DFT results

formula  method  result
Ir(001) on TiO2(001) (anatase structure)  r²SCAN+rVV10  separation between the metal and substrate slabs 1.70 angstrom
sodium(110)/hafnium oxide (001) (baddeleyite type)  r²SCAN+rVV10  separation between the metal and substrate slabs 1.41 angstrom
NiAl(110) on C(110) (diamond structure)  r²SCAN+rVV10  separation between the metal and substrate slabs 1.71 angstrom
Pd(111) on LiCl(110) (rock salt structure)  r²SCAN+rVV10  separation between the metal and substrate slabs 2.45 angstrom
Pt3Sn(111)/zircon-type hafnium silicate (101)  r²SCAN+rVV10  separation between the metal and substrate slabs 2.25 angstrom
rhodium(001)/rhombohedral perovskite-type lanthanum aluminate (10−14)  r²SCAN+rVV10  separation between the metal and substrate slabs 1.75 angstrom
monolayer WSSe (Se side down) on TaN(100)  r²SCAN+rVV10  sheet-to-surface distance 2.85 angstrom; WF of the contact 3.11 eV; vacuum-level shift ΔE_vac upon sheet adsorption 1.34 eV
nickel monoaluminide (110)/wurtzite-type zinc oxide (11−20)  r²SCAN+rVV10  separation between the metal and substrate slabs 1.99 angstrom
Ni(111) on ZrO2(210) (polar orthorhombic hafnia structure)  r²SCAN+rVV10  separation between the metal and substrate slabs 1.64 angstrom
Ru(0001) on C-ended W2C(110) (ζ-Fe2N structure)  r²SCAN+rVV10  separation between the metal and substrate slabs 1.70 angstrom